We ran r2SCAN on Sc3Pd4Si4 in Immm and found that its mean Bader basin volume (Sc) is 11.0 Å³, its mean Bader basin volume (Pd) is 19.2 Å³ and its mean Bader basin volume (Si) is 17.0 Å³.

When InMoRh2 in P4/mmm is calculated with r2SCAN, the mean Bader basin volume (Rh) is 16.6 Å³, the mean Bader basin volume (Mo) is 13.5 Å³ and the mean Bader basin volume (In) is 15.1 Å³.

When Sr2NiReO6 in I4/m is calculated with r2SCAN+U, the mean Bader basin volume (Sr) is 15.6 Å³, the mean Bader basin volume (Ni) is 8.3 Å³, the mean Bader basin volume (Re) is 9.1 Å³ and the mean Bader basin volume (O) is 12.2 Å³.

We ran r2SCAN+U+rVV10 on CuCsBr3 in C2221 and found that its mean Bader basin volume (Cs) is 36.5 Å³, its mean Bader basin volume (Cu) is 12.1 Å³ and its mean Bader basin volume (Br) is 33.7 Å³.

When TiFr3Cl6 in C2/c is calculated with r2SCAN+U+rVV10, the mean Bader basin volume (Fr) is 42.3 Å³, the mean Bader basin volume (Ti) is 9.6 Å³ and the mean Bader basin volume (Cl) is 32.8 Å³.

When Ga2AgNiLa in P4/nmm is calculated with r2SCAN, the mean Bader basin volume (La) is 22.0 Å³, the mean Bader basin volume (Ni) is 16.8 Å³, the mean Bader basin volume (Ag) is 21.4 Å³ and the mean Bader basin volume (Ga) is 17.7 Å³.

We ran r2SCAN+rVV10 on K6TeCl4 in Cmcm and found that its mean Bader basin volume (K) is 22.8 Å³, its mean Bader basin volume (Te) is 68.1 Å³ and its mean Bader basin volume (Cl) is 39.9 Å³.

When Ca2Rh5B2Bi in P4/mbm is calculated with r2SCAN, the mean Bader basin volume (Ca) is 11.7 Å³, the mean Bader basin volume (Rh) is 18.1 Å³, the mean Bader basin volume (B) is 8.1 Å³ and the mean Bader basin volume (Bi) is 21.4 Å³.

When C26H31NO3 in P1 is calculated with r2SCAN+rVV10, the mean Bader basin volume (C) is 9.3 Å³, the mean Bader basin volume (H) is 6.6 Å³, the mean Bader basin volume (O) is 17.0 Å³ and the mean Bader basin volume (N) is 11.2 Å³.

We ran r2SCAN on InMg5Sc4 in C2/m and found that its mean Bader basin volume (Sc) is 16.9 Å³, its mean Bader basin volume (Mg) is 22.8 Å³ and its mean Bader basin volume (In) is 45.4 Å³.

When V14WFe in Cmmm is calculated with r2SCAN, the mean Bader basin volume (V) is 12.6 Å³, the mean Bader basin volume (W) is 20.1 Å³ and the mean Bader basin volume (Fe) is 15.6 Å³.

We ran r2SCAN+rVV10 on Al2La3I2 in C2/m and found that its mean Bader basin volume (La) is 27.3 Å³, its mean Bader basin volume (Al) is 28.1 Å³ and its mean Bader basin volume (I) is 44.5 Å³.

When Li4Mn3HfS8 in R-3m is calculated with r2SCAN, the mean Bader basin volume (Li) is 3.7 Å³, the mean Bader basin volume (Mn) is 10.4 Å³, the mean Bader basin volume (Hf) is 11.9 Å³ and the mean Bader basin volume (S) is 26.7 Å³.

We ran r2SCAN+U on Mn2Ba4O7 in Cmce and found that its mean Bader basin volume (Ba) is 23.5 Å³, its mean Bader basin volume (Mn) is 9.7 Å³ and its mean Bader basin volume (O) is 14.1 Å³.

We ran r2SCAN on ScZrCu4Ga2 in P-6m2 and found that its mean Bader basin volume (Sc) is 11.2 Å³, its mean Bader basin volume (Zr) is 14.0 Å³, its mean Bader basin volume (Cu) is 15.5 Å³ and its mean Bader basin volume (Ga) is 16.8 Å³.

When In3Se in Cmmm is calculated with r2SCAN+rVV10, the mean Bader basin volume (In) is 25.8 Å³ and the mean Bader basin volume (Se) is 28.7 Å³.